Simulation summary

Ga4Cr2O9 [P-3c1] by r²SCAN+U -> O 2p orbital occupancy per atom 5.0, O 2p-band center vs. VBM (occupied states) -3.30 eV